DFT results

DFT-r2SCAN run on monoclinic Np2CrNa3S6 in #12 finished: theoretical minimum vertical gap between the valence and conduction bands = 0.33 eV, theoretical band gap in the presence of spin-orbit coupling = 0.07 eV
DFT-r2SCAN run on monoclinic CrMgO4 in #12 finished: electron effective mass = 6.60 mₑ
DFT-r2SCAN run on hexagonal GaAuO2 in #194 finished: mean atomic volume = 12.0 A^3/atom
r2SCAN+rVV10 run on MnTiS4 in P2/m finished: density-of-states mass md* for holes = 0.65 mₑ, Nv at 300 K = 1.3e+19 per cm³, splitting between the top valence band and the next same-spin band = 0.03 eV
DFT-r2SCAN run on monoclinic CrAuS4 in #10, at 600 K finished: median mean free path of heat carriers = 36 nm, median group speed of heat-conducting phonon modes = 2.4 km s⁻¹, κ-weighted median phonon relaxation time = 16 ps
DFT-r2SCAN run on Sr3Rh3P in C2/m finished: ΔEf = -0.60 eV/atom
DFT-r2SCAN run on orthorhombic Ga4Mg4Ba3 in #71 finished: average net Bader charge per Ba atom = 1.10 e, average net Bader charge per Mg atom = 1.21 e, average net Bader charge per Ga atom = -2.04 e
DFT-r2SCAN run on tetragonal In2AuAg3Y6 in #107 finished: mean atomic volume = 24.6 A^3/atom
DFT-r2SCAN run on NbNi9Cu2 in P4/mmm finished: net magnetic moment μ = 0.28 μB/atom
r2SCAN+SOC run on orthorhombic In2Zn4YLaMg2 in #21 finished: DOS within ~0.4 eV of EF = 0.476 states/eV per atom, ΔE_mix vs. I-4m2 MgLaZn2In and I-4m2 MgYZn2In = 3.220 meV per atom
HSE06+SOC run on orthorhombic Ag2SO4 in Fddd, electrons finished: thermoelectric power (TEP) at 600 K with doping of 1e+18 per cubic centimetre = -489 μV/K, thermoelectric power (TEP) at 600 K with doping of 1e+19 per cubic centimetre = -294 μV/K, thermoelectric power (TEP) at 600 K with doping of 1e+20 per cubic centimetre = -121 μV/K
r2SCAN+rVV10 run on AgIn5Se4S4 in P-42m finished: energy separation ΔE to the next valence band = 0.00 eV
DFT-r2SCAN run on orthorhombic Pt4Na2Sb3(101) surface in #64 finished: WF = 4.07 eV
DFT-r2SCAN run on tetragonal IrNb4Ti4 in #139 finished: imaginary part of the interband dielectric function at 0.5 eV = 124, imaginary part of the interband dielectric function at 0.75 eV = 81, imaginary part of the interband dielectric function at 1 eV = 49, imaginary part of the interband dielectric function at 1.25 eV = 37, imaginary part of the interband dielectric function at 1.5 eV = 37, imaginary part of the interband dielectric function at 2 eV = 26
r2SCAN+rVV10 shifted to the HSE06 gap run on rhombohedral CrCsTe2 in #160 finished: RI (long-wavelength limit) = 2.96, ε∞ = 8.76, 589 nm refractive index = 3.32, optical anisotropy Δn in the long-wavelength limit = 0.311, optical anisotropy Δn (589 nm) = 0.189, photon energy at which the direct absorption coefficient reaches 1 μm⁻¹ = 1.69 eV
DFT-r2SCAN run on Heusler MnRh2Ge finished: reflectance dip wavelength = 400 nm, dip reflectance = 36 %
r2SCAN+rVV10 run on rhombohedral La8Sb3Te4S in #166 finished: bare Drude plasma energy = 2.94 eV, lowest unscreened intraband plasma energy over electric-field directions = 2.82 eV, lowest plasmon energy = 1.39 eV, width of the transparency window above the plasmon = 0.00 eV, total solar absorptance of an opaque surface = 61 %, daylight transmittance of a 10 nm film = 57 %
DFT-PBEsol run on tetragonal Hf2GeSiO8 in #82 finished: electron effective mass = 1.21 mₑ
DFT-r2SCAN run on V3Si on O-terminated diamond(111) finished: interface energy = -4.51 J/m2
DFT-HSE06 run on amorphous ZrO2, interstitial Ag atom (Ag_i), mean over sites (remark: this method missed its lab check; a learned potential made the glass) finished: vertical (Franck–Condon) +2 → +1 transition level above the VBM = 2.26 eV, energy separation from the vertical +2 → +1 level up to the conduction band edge = 2.95 eV, vertical (Franck–Condon) 0 → +1 transition level above the VBM = 2.93 eV, energy separation from the vertical 0 → +1 level up to the conduction band edge = 2.25 eV
DFT-r2SCAN run on LaSc2In2 in P4/mbm finished: ρλ along the worst axis = 31.3 ×10⁻¹⁶ Ω m²
HSE06+SOC run on InAs1−xPx (x = 0.5625)/InAs1−xPx (x = 0.9375) grown on InP(001) finished: CBO (second layer − the first layer) = 0.175 eV, VBO (first layer − the second layer) = 0.238 eV, theoretical Eg(first layer) = 0.896 eV, theoretical Eg(second layer) = 1.309 eV
DFT-r2SCAN run on orthorhombic Ba6Si2Bi in #71 finished: net magnetic moment μ = 0.08 μB/atom
DFT-r2SCAN run on trigonal MnZnS2 in #156, at 300 K finished: median mean free path of heat carriers = 190 nm, median group speed of heat-conducting phonon modes = 2.4 km s⁻¹, κ-weighted median phonon relaxation time = 85 ps
r2SCAN with HSE06 band edges run on rhombohedral Zn5Se4S in #160, antisite Se on the Zn sublattice (Se_Zn), site 3a at 0 0 0.6 finished: (+1/+2) charge transition level above the VBM = 0.20 eV, (+1/+2) charge transition level below the CBM = 2.25 eV, (0/+1) charge transition level above the VBM = 0.60 eV, (0/+1) charge transition level below the CBM = 1.85 eV, (-2/0) charge transition level above the VBM = 1.79 eV, (-2/0) charge transition level below the CBM = 0.66 eV
DFT-r2SCAN run on Ca5(BO3)3F in Cm finished: wavenumber of the highest-lying longitudinal polar phonon = 1373 cm^-1
DFT-r2SCAN run on cubic SnAlSc6C2 in #225 finished: ρ_calc = 3.957 g/cm3, ⟨dNN⟩ = 2.446 angstrom, unit-cell parameter a = 9.035 angstrom, average distance d_avg from Al to the 12 nearest atoms = 3.195 angstrom, average distance d_avg from Sn to the 12 nearest atoms = 3.195 angstrom
LAK run on cubic AlPt3, -2% biaxial strain in the (111) plane finished: mean atomic volume = 14.8 A^3/atom
DFT-r2SCAN run on 3C-SiC in #216, defect pair of B on the C site and O on the C site (B_C–O_C) finished: pair binding energy (positive = bound) for (B_C–O_C)^{+1} from B_C^{-1} + O_C^{+2} = 1.05 eV
DFT-r2SCAN run on orthorhombic AuMg4Ba in #51 finished: free-carrier plasma frequency = 3.74 eV, rms Fermi velocity ⟨v_F²⟩^(1/2) = 4.83 ×10⁵ m/s, bulk resistivity × electron mean free path = 19.3 ×10⁻¹⁶ Ω m², minimum plasma frequency = 2.33 eV, highest plasma frequency ωp in any direction = 4.66 eV, ρ0λ along the best axis = 13.1 ×10⁻¹⁶ Ω m²
DFT-r2SCAN run on hexagonal AlCuSm in #189 finished: G = 37 GPa, Young's modulus E = 97 GPa
DFT-PBEsol run on monoclinic Bi3Ag2Au4 in #12 finished: average first-shell bond length around the Bi site = 3.167 angstrom